Calculated properties

DFT (r2SCAN) predicts that orthorhombic Sc3AlSi2 (Immm) has a share of the positive part of the expansion at 300 K that modes with a negative Grüneisen parameter cancel, by r2SCAN of 0.00 % and a mean linear thermal expansion at 300 K in the full quasi-harmonic approximation by r2SCAN of 10.9 10⁻⁶/K.